DFT results

Crystal  Symmetry  Case  Theory  Remark  Result
Rb₄GaCl₅  I4  -  r2SCAN+rVV10  -  energy above hull 73 meV/atom; cohesive energy 3.26 eV/atom; density 2.94 g/cm³
ScIn₂AlO₆  C2/m  -  r²SCAN  -  mean electron effective mass 0.33 m_e
AgAlO₂  Pna2₁  Cl_O, Wyckoff position 4a at (0.12, 0.17, 0.44), chemical potentials set by the host's decomposition phases  r2SCAN with HSE06 band edges  -  formation energy with Fermi level at valence band top (charge +1) 1.32 eV; formation energy with Fermi level at valence band top (charge 0) 3.64 eV
As2O2Te  I4/mmm  -  HISS  -  calculated band gap 0.00 eV
FePt₆Cu  P4/mmm  -  r²SCAN  metallic, and in good metals electrons carry most of the heat  bulk over shear modulus 2.89; longitudinal sound speed 4.42 km/s; transverse sound speed 2.15 km/s; mean sound speed 2.42 km/s; Debye temperature 295 K; minimum lattice thermal conductivity 0.82 W/(m K)
LiTbSe₂  R3̄m  -  r2SCAN shifted to the HSE06 gap  -  refractive index at 589 nm (across c) 2.68; refractive index at 589 nm (along c) 2.53
Ta₄Nb₃W₂  C2/m  -  r²SCAN  -  unscreened plasma energy of free electrons 7.07 eV; least unscreened plasma energy over polarisations 6.50 eV; lowest plasmon 22.82 eV; plasmonic quality −ε1/ε2 at 633 nm 0.01; sunlight absorbed by an opaque piece 33 %; daylight through a 10 nm film 24 %
Mg3NiRu2Sn3  P-62m  -  r²SCAN  -  plasma frequency 3.36 eV; rms Fermi velocity 4.17 ×10⁵ m/s; resistivity times mean free path 19.2 ×10⁻¹⁶ Ω m²; lowest plasma frequency 2.92 eV; highest plasma frequency 3.56 eV; resistivity times mean free path along best axis 18.4 ×10⁻¹⁶ Ω m²
Rb2Al2P2S9  Pmn21  -  r2SCAN+rVV10  -  energy above hull 0.0 meV/atom; cohesive energy 3.91 eV/atom; density 2.37 g/cm³
HfFeRuSi  F4̄3m  -  HSE06  -  electronic permittivity 17.8; refractive index 4.22; birefringence 0.000; reflectance below the gap 0.381; electronic polarisability 11.0 Å³ per formula unit
Ca₂Pt₇AlAs₃  I4̄m2  -  r²SCAN  with spin-orbit coupling  energy above competing phases 32 meV/atom
Cs₂PtH₆(111) slab  Fm3̄m  outermost layer Cs, subsurface 3 H, from the bulk band edges  HSE06  -  surface electron affinity 0.60 eV
C₆H₁₀N₄  P2₁/c  -  r2SCAN+rVV10  -  electron density of states mass 6.2 m_e; effective density of conduction states at 300 K 3.9e+20 per cm³; distance to the next conduction band 0.00 eV; hole mass 2.3 m_e; hole density of states mass 2.9 m_e; effective density of valence states at 300 K 1.3e+20 per cm³
YTa₃N₆  P2₁/m  V_Y, Δμ from equilibrium with the host's decomposition products  r2SCAN with HSE06 band edges  further charges may be stable  formation energy with Fermi level at valence band top (charge +3) 0.94 eV; formation energy with Fermi level at valence band top (charge +2) 2.04 eV; formation energy with Fermi level at valence band top (charge +1) 3.03 eV; formation energy with Fermi level at valence band top (charge 0) 3.90 eV; formation energy with Fermi level at valence band top (charge -1) 4.53 eV; formation energy with Fermi level at valence band top (charge -3) 5.17 eV
SnGe₂SiS₈  P2  -  MS1  -  formation energy -0.44 eV/atom
Ca3Co2Si4O14  Cm  -  r2SCAN+U  -  electron density of states mass 19 m_e; effective density of conduction states at 300 K 2.1e+21 per cm³; distance to the next conduction band of its spin 0.66 eV; hole mass 5.5 m_e; hole density of states mass 7.1 m_e; effective density of valence states at 300 K 4.8e+20 per cm³